First-principles data

monoclinic Mo₃S₂Se₄ [Cm] by r2SCAN+D3(BJ) → theoretical bandgap 1.0 eV
triclinic C₃₀H₂₆I₂N₆Pd [P1̄] by r2SCAN+rVV10 → theoretical bandgap 2.7 eV